First-principles data

ordered Si$_{0.5}$Ge$_{0.5}$ [I$\bar{4}$m2] was studied in revTPSS, where its density of states within about 0.2 eV of the Fermi level equals 0.360 states/eV per atom and its mean Fermi velocity equals 13.14 10⁵ m/s. Within r²SCAN with HSE06 band edges, Ca on the Na site (CaNa) in double perovskite NaCa$_2$IO$_6$ (μ$_i$ fixed by the host's decomposition phases) is found to have a formation energy with Fermi level at valence band top (charge +1) of -2.17 eV. Within r²SCAN+rVV10 shifted to the HSE06 gap, Cs2Mg2Te3 [C2/m] is found to have a refractive index at 589 nm (nearly perpendicular to the ab plane) of 2.27, a refractive index at 589 nm (along b) of 2.28 and a refractive index at 589 nm (at 7° from a) of 2.30. Within DFT-r2SCAN, an YMgAu$_2$(111) slab [Fm$\bar{3}$m] (terminated by half a layer of Mg over Au) is found to have an outer atoms move out from slab middle (Mg) of -0.24 Å. Within r²SCAN+U, Rb2K4Co2O5 [P42/mnm] is found to have a net magnetic moment of 0.00 μB/atom. Within PET-MAD-S 1.6+D3(BJ) (machine-learned potential), K2ScTlF6 [R3] (remark: without LO-TO splitting) is found to have a highest zone-center phonon frequency of 533 cm-1. Within DFT-r2SCAN, MgTcO$_3$ [R3c] is found to have a density of 5.35 g/cm³, an energy above competing phases of 11 meV/atom and a cohesive energy of 5.48 eV/atom. Within DFT-r2SCAN, Mg$_4$Pt$_7$Ga$_6$ [Im$\bar{3}$m] is found to have a mean Bader basin volume (Mg) of 5.8 Å³, a mean Bader basin volume (Pt) of 23.1 Å³ and a mean Bader basin volume (Ga) of 14.9 Å³. a NdPaC$_2$(10$\bar{1}$4) slab [R$\bar{3}$m] was studied in DFT-r2SCAN, where its adsorption energy of whole N2 in r2SCAN equals -0.53 eV. MgGa$_2$Se$_2$S$_2$ [C2] was studied in DFT-HSE06 (remark: doubtful), where its hole mass (harmonic mean over directions) equals 0.607 m_e. Within r²SCAN shifted to the HSE06 gap with spin–orbit coupling, Pb$_3$(AsO$_4$)Br$_3$ [R3m] is found to have a refractive index at long wavelengths of 2.05, an electronic permittivity of 4.20, a refractive index at 589 nm of 2.14, a birefringence at long wavelengths of 0.114, a birefringence at 589 nm of 0.142 and a Abbe number of 16. Within DFT-PBEsol, Ag3Cd2BiO6 [C2/m] (-2% biaxial strain in the (010) plane) is found to have a density of states within about 0.4 eV of the Fermi level of 0.233 states/eV per atom, an energy relative to the unstrained cell of 8.019 meV/atom and a mean in-plane stress, positive in tension of -4.168 GPa.